Computed values

Within DFT-r2SCAN, Ba2SrB2N4 (space group Fd-3m) is found to have a total magnetic moment per formula unit of 0.00 Bohr magnetons. Within DFT-PBE, VMnN (space group I4_1md) (remark: doubtful; another spin order may be lower) is found to have a total magnetization of 1.02 μB per formula unit. Ni2PBr (space group P3m1) was studied in DFT-PBEsol (remark: another spin order may be lower), where its total spin moment per formula unit equals 0.61 μB. CsSbSe3 (space group P-1) was studied in optB86b-vdW, where its total magnetic moment per formula unit equals 0.00 Bohr magnetons. Within B3LYP, cubic perovskite lead(II) zirconate is found to have a total magnetization of 0.00 μB per formula unit. Within DFT-PBE, ReNi4 (space group I4/m) is found to have a net moment per formula unit of 0.00 μB. oxovanadium(IV) hydroxide (space group Ima2) was studied in r2SCAN+D4, where its magnetic moment equals 0.00 μB per formula unit. Within DFT-HSE06, GdLu3O6 (space group R3) (remark: the magnetic order is undecided) is found to have a total magnetic moment of 7.0 μB/formula unit.